Computed values

When Nb4C3P (P63/mmc, no. 194) is calculated with r2SCAN, the real part of the dielectric constant at a wavelength of 633 nm is -8.6 and the imaginary permittivity ε″ at 633 nm is 30.
When Ga4Ir4Ni5 (I4/m, no. 87) is calculated with r2SCAN, the Ir local moment is 0.09 Bohr magnetons.
We ran r2SCAN on KLi6RuO6 (R-3m) and found that its distance between the nearest lithium and oxygen atoms is 1.92 Å, its distance between the nearest ruthenium and oxygen atoms is 1.99 Å and its distance between the nearest potassium and lithium atoms is 2.94 Å.
When V2MgS4 (Pnnm, no. 58) is calculated with HSE06, the cell volume per atom is 16.1 Å³/atom.
We ran r²SCAN+rVV10 on NiAs-type NbS (P63/mmc) and found that its calculated density is 6.70 g cm⁻³, its ΔE vs. competing phases is 48 meV atom⁻¹, its cohesive energy (E_coh) is 6.04 eV/atom and its DOS at EF is 0.67 per eV per atom.
When electrons as charge carriers in Cd2MgO3 (Cc, no. 9) is calculated with HSE06 + SOC, the absolute Seebeck coefficient S(T = 600 K) at doping level N = 1e+18 cm⁻³ is -414 uV/K, the absolute Seebeck coefficient S(T = 600 K) at doping level N = 1e+19 cm⁻³ is -223 uV/K and the absolute Seebeck coefficient S(T = 600 K) at doping level N = 1e+20 cm⁻³ is -76 uV/K.
When SnNi2P (Pnma, no. 62) is calculated with r2SCAN, the heat of formation is -0.40 eV/atom.
We ran r2SCAN on RbAu2F7 (C2/c) and found that its splitting of the top two valence bands is 0.11 eV.
We ran r²SCAN + SOC on hole transport in ordered Mg0.5Zn0.5O (Pna21, no. 33) and found that its absolute Seebeck coefficient S(T = 300 K) at doping level N = 1e+18 cm⁻³ is 737 uV/K, its absolute Seebeck coefficient S(T = 300 K) at doping level N = 1e+19 cm⁻³ is 539 uV/K, its absolute Seebeck coefficient S(T = 300 K) at doping level N = 1e+20 cm⁻³ is 344 uV/K and its absolute Seebeck coefficient S(T = 300 K) at doping level N = 1e+21 cm⁻³ is 164 uV/K.
When Ca6S5Se (C2/m) (at 2 GPa) is calculated with r2SCAN, the cell volume per atom is 22.9 Å³/atom.
When Au3RhMg2 (Pm, no. 6) is calculated with r2SCAN, the elastic constant C46 is -2.6 GPa.
We ran r²SCAN+rVV10 on GeTeS2 (Pbcm, no. 57) and found that its cell volume per atom is 29.2 Å³/atom.